Calculated properties

At the r²SCAN level, amorphous WTaB alloy (atomic ratio W:Ta:B = 58:15:27) (remark: a learned potential made the glass; not converged) shows a thermopower at 300 K of -3.4 μV/K. According to r²SCAN, amorphous Al3W alloy (remark: a learned potential made the glass; some cells are partly ordered; not converged) has a thermopower at 300 K of 0.7 μV/K. At the r²SCAN level, amorphous TiAlNb alloy (atomic ratio Ti:Al:Nb = 55:27:18) (remark: a learned potential made the glass; some cells are partly ordered; not converged) shows a thermopower at 300 K of 4.6 μV/K. At the r²SCAN level, amorphous WB alloy (atomic ratio W:B = 67:33) (remark: a learned potential made the glass; not converged) shows a thermopower at 300 K of -2.5 μV/K.